DFT results

r2SCAN gives Au2La2Y (P4/mbm) a La 5d PDOS per atom integrated over occupied states of 2.4, a band center ε_5d − E_F of occupied La states of -1.95 eV, a La 4f PDOS per atom integrated over occupied states of 0.2, a band center ε_4f − E_F of occupied La states of -1.87 eV, an Y 4d PDOS per atom integrated over occupied states of 1.8 and a band center ε_4d − E_F of occupied Y states of -1.25 eV. r2SCAN with HSE06 band edges gives a native Na interstitial in Cu4Na2S3 (C2/m) (growth conditions most conducive to defect formation) (remark: further charges may be stable) a defect formation energy at mid-gap of 1.86 eV.